r2SCAN+SOC predicts that AgBa2LiO4 (space group P4/mmm) has a valence spin splitting of 0.00 meV, a valence spin splitting coefficient α of 0.00 eV Å, a conduction spin splitting of 0.00 meV and a conduction spin splitting coefficient α of 0.00 eV Å.

r2SCAN+SOC gives LaTeBr (space group Pnma) a valence spin splitting of 0.00 meV, a valence spin splitting coefficient α of 0.00 eV Å, a conduction spin splitting of 0.00 meV and a conduction spin splitting coefficient α of 0.00 eV Å.

r2SCAN+SOC predicts that C11H19Cl2NO3RuS2 (space group P-1) has a valence spin splitting of 0.00 meV, a valence spin splitting coefficient α of 0.00 eV Å, a conduction spin splitting of 0.00 meV and a conduction spin splitting coefficient α of 0.00 eV Å.

r2SCAN+SOC gives Mg2NbN3 (space group C2/m) a valence spin splitting of 0.00 meV, a valence spin splitting coefficient α of 0.00 eV Å, a conduction spin splitting of 0.00 meV and a conduction spin splitting coefficient α of 0.00 eV Å.

r2SCAN+SOC gives BaCu2S3SeSi (space group P1) a valence spin splitting of 0.00 meV and a conduction spin splitting of 0.00 meV.

r2SCAN+SOC gives Ca2SiS4 (space group P21) a valence spin splitting of 0.00 meV and a conduction spin splitting of 0.00 meV.

r2SCAN+SOC gives I3O9Tl2 (space group P-1) a valence spin splitting of 0.00 meV, a valence spin splitting coefficient α of 0.00 eV Å, a conduction spin splitting of 0.00 meV and a conduction spin splitting coefficient α of 0.00 eV Å.

r2SCAN+SOC predicts that C8H6Br2Cu2N4 (space group P2_1/c) has a valence spin splitting of 0.00 meV, a valence spin splitting coefficient α of 0.00 eV Å, a conduction spin splitting of 0.00 meV and a conduction spin splitting coefficient α of 0.00 eV Å.

r2SCAN+SOC predicts that InScSe3 (space group Cmc2_1) has a valence spin splitting of 0.00 meV, a valence spin splitting coefficient α of 0.09 eV Å, a conduction spin splitting of 0.00 meV and a conduction spin splitting coefficient α of 0.07 eV Å.

r2SCAN+SOC predicts that FInO3Se (space group P-1) has a valence spin splitting of 0.00 meV, a valence spin splitting coefficient α of 0.00 eV Å, a conduction spin splitting of 0.00 meV and a conduction spin splitting coefficient α of 0.00 eV Å.

r2SCAN+SOC gives AuN2Te (space group P-1) a valence spin splitting of 0.00 meV, a valence spin splitting coefficient α of 0.00 eV Å, a conduction spin splitting of 0.00 meV and a conduction spin splitting coefficient α of 0.00 eV Å.

r2SCAN+SOC predicts that Al2BiGaS6 (space group C2/c) has a valence spin splitting of 0.00 meV, a valence spin splitting coefficient α of 0.00 eV Å, a conduction spin splitting of 0.00 meV and a conduction spin splitting coefficient α of 0.00 eV Å.

r2SCAN+SOC gives BrCrLaO4 (space group C2/m) a valence spin splitting of 0.00 meV, a valence spin splitting coefficient α of 0.00 eV Å, a conduction spin splitting of 0.00 meV and a conduction spin splitting coefficient α of 0.00 eV Å.

r2SCAN+SOC gives Cs4GeS4 (space group P4_2/nmc) a valence spin splitting of 0.00 meV, a valence spin splitting coefficient α of 0.00 eV Å, a conduction spin splitting of 0.00 meV and a conduction spin splitting coefficient α of 0.00 eV Å.

r2SCAN+SOC gives Sr(OH)Br·4H2O (space group P-1) a valence spin splitting of 0.00 meV, a valence spin splitting coefficient α of 0.00 eV Å, a conduction spin splitting of 0.00 meV and a conduction spin splitting coefficient α of 0.00 eV Å.

r2SCAN+SOC gives LaO2ScTe (space group Cmcm) a valence spin splitting of 0.00 meV, a valence spin splitting coefficient α of 0.00 eV Å, a conduction spin splitting of 0.00 meV and a conduction spin splitting coefficient α of 0.00 eV Å.

r2SCAN+SOC predicts that Cs3GaS3 (space group C2/m) has a valence spin splitting of 0.00 meV, a valence spin splitting coefficient α of 0.00 eV Å, a conduction spin splitting of 0.00 meV and a conduction spin splitting coefficient α of 0.00 eV Å.

r2SCAN+SOC predicts that Ag3CsP2Rb2 (space group R-3m) has a valence spin splitting of 0.00 meV, a valence spin splitting coefficient α of 0.00 eV Å, a conduction spin splitting of 0.00 meV and a conduction spin splitting coefficient α of 0.00 eV Å.

r2SCAN+SOC gives C22H19NOSe (space group P1) a valence spin splitting of 16 meV, a valence spin splitting coefficient α of 0.07 eV Å and a conduction spin splitting of 0.00 meV.

r2SCAN+SOC predicts that Hf(AsO4)F (space group C2/m) has a valence spin splitting of 0.00 meV, a valence spin splitting coefficient α of 0.00 eV Å, a conduction spin splitting of 0.00 meV and a conduction spin splitting coefficient α of 0.00 eV Å.

r2SCAN+SOC predicts that AgNa3O6Sn2 (space group C2/m) has a valence spin splitting of 0.00 meV, a valence spin splitting coefficient α of 0.00 eV Å, a conduction spin splitting of 0.00 meV and a conduction spin splitting coefficient α of 0.00 eV Å.

r2SCAN+SOC gives Ba3Si2Zn (space group P2_1/c) a valence spin splitting of 0.00 meV, a valence spin splitting coefficient α of 0.00 eV Å, a conduction spin splitting of 0.00 meV and a conduction spin splitting coefficient α of 0.00 eV Å.

r2SCAN+SOC predicts that H14O2Sr9 (space group P-3) has a valence spin splitting of 0.00 meV, a valence spin splitting coefficient α of 0.00 eV Å, a conduction spin splitting of 0.00 meV and a conduction spin splitting coefficient α of 0.00 eV Å.

r2SCAN+SOC gives C18H20Ag2N4O6S2 (space group P-1) a valence spin splitting of 0.00 meV, a valence spin splitting coefficient α of 0.00 eV Å, a conduction spin splitting of 0.00 meV and a conduction spin splitting coefficient α of 0.00 eV Å.